Calculated properties

At the r²SCAN level, BaCo₂SnN₂ (No. 2) shows a unit cell volume (Z = 12) of 1329 Å³. According to MS0, CsCaHClF (No. 47) has a unit cell volume (Z = 1) of 122.2 Å³ and a volume per atom of 24.44 Å³. At the r²SCAN level, AgMgAlF₆ (No. 129) shows a unit cell volume (Z = 2) of 218.7 Å³. At the PET-MAD-S 1.6 (machine-learned potential) level, Y2SeO6 (I-42m) shows a unit cell volume of 242.9 Å³ and a number of formula units Z of 2. At the r2SCAN+rVV10 level, ordered InTe₀.₅S₂.₅ (No. 2) shows a unit cell volume (32 atoms) of 775.4 Å³. According to r²SCAN, ScPd₃ (No. 194) has a unit cell volume of 126.3 Å³ and a number of formula units Z of 2. At the PET-OMAD-S (machine-learned potential) level, WPd2Au (R-3m) shows a unit cell volume (hexagonal axes) of 184.1 Å³ and a number of atoms in the cell of 12. According to r²SCAN, ZnO (No. 63) has a unit cell volume (16 atoms) of 166.7 Å³.